Calculated properties

DFT (r2SCAN) predicts that Zn₄NiLa₅ [P4/mmm] has an energy above hull of 24 meV/atom, a cohesive energy of 3.31 eV/atom, a states at Fermi level of 0.86 per eV per atom, an unenhanced Sommerfeld coefficient of 20.3 mJ/(mol K²) and a density of 6.60 g/cm³.
PBEsol+DMFT gives Ga₂Ru₃Sr [P6/mmm] an electronic heat capacity coefficient γ of 36.210 mJ/(mol K²).
DFT (r2SCAN) predicts that NiAl with Ag substituted for 4 of the 10 Ni atoms and Ga for 1 of the 10 Al atoms (remark: it fails the test of stability) has a volume change on forming from the elements of -8.64 %, a heat of formation of -0.365 eV/atom and an energy above competing phases of 0.11 eV/atom.
DFT (r2SCAN) gives Ta₂La₂BaN₆ [I4/mmm] an energy above hull of 25 meV/atom, a cohesive energy of 6.45 eV/atom, a states at Fermi level of 0.04 per eV per atom, an unenhanced Sommerfeld coefficient of 1.0 mJ/(mol K²), a density of 8.05 g/cm³ and a formation energy with spin-orbit coupling of -1.488 eV/atom.